Simulation summary

Compound, Symmetry, Case, Method, Remark, Result
AuRbTeSe₂, C2/c, -, DFT (PBEsol), -, E_form -0.42 eV per atom
WTiHf₃C₅, Cm, -, r2SCAN meta-GGA, -, volumetric mass density 11.94 g/cm³; E_coh 7.80 eV per atom; density of states at the Fermi energy 0.278 per eV per atom
TaHoCa₂O₆, P2₁/c, at 600 K, r2SCAN meta-GGA, -, median mean free path Λ of thermal energy carriers 9.9 nm; median phonon group velocity (heat-carrying modes) 2.9 km/s; median relaxation time τ of the heat carriers 2.8 ps
HfCu₃O₅, P2₁, -, r2SCAN meta-GGA, -, E_form -1.73 eV per atom
ReCs₂H₉, P6̄2m, -, r2SCAN meta-GGA, -, energy above the convex hull 0.0 meV/atom; E_coh 2.82 eV per atom; volumetric mass density 4.03 g/cm³; formation energy per atom including spin-orbit coupling -0.319 eV per atom
ZnCu₂SiTe₃S, Cm, at 600 K, r2SCAN meta-GGA, -, phononic part of the thermal conductivity 2.7 W m⁻¹ K⁻¹; monoisotopic lattice thermal conductivity 2.8 W m⁻¹ K⁻¹; lattice thermal conductivity κ_L for 100 nm grains 1.7 W m⁻¹ K⁻¹; lattice thermal diffusivity 1.6 mm²/s; C_V 1.68 MJ/(m³ K); heat-capacity-weighted anharmonic phonon linewidth as a percentage of frequency 5.0
TaMo3, Immm, -, r2SCAN meta-GGA, -, longest center-to-vertex distance in the Ta coordination polyhedron 2.789 Å
B₇N₄P₃, I4̄m2, at 1.5 GPa, HSE06 hybrid DFT, -, calculated energy band gap 1.61 eV
C₅RuSe₅, C2/c, -, r2SCAN meta-GGA, -, electron effective mass 2.99 mₑ
In₂SrBa₂As₄, C2/m, mobile electrons, r²SCAN + spin-orbit coupling, "The undoped crystal's own electrons and holes change the coefficient by 10 μV/K or more up to 10¹⁸ per cm³ at 600 K and up to 10¹⁹ at 900 K, and the second set's often at heavier doping and lower temperature too. Those values hang on the gap, and on giving electrons and holes the same relaxation time. r2SCAN usually makes a gap too narrow. HSE06 gives these bands a gap of 0.73 eV", 900 K Seebeck coefficient when doped to 1e+18 carriers per cubic centimeter -166 uV/K; 900 K Seebeck coefficient when doped to 1e+19 carriers per cubic centimeter -296 uV/K; 900 K Seebeck coefficient when doped to 1e+20 carriers per cubic centimeter -217 uV/K; 900 K Seebeck coefficient when doped to 1e+21 carriers per cubic centimeter -49 uV/K
Ir₂PdHgO₆, Cmmm, -, r2SCAN meta-GGA, -, ρ × λ (worst axis) 33.1 ×10⁻¹⁶ Ω m²
Zn₂Au₂LaCa, P3̄m1, -, r2SCAN meta-GGA, -, visible transmittance T_vis at a film thickness of 10 nm 40 %; width of the energy range where the principal components of Re ε differ in sign 0.00 eV; mean interband ε″ (800–2500 nm) 36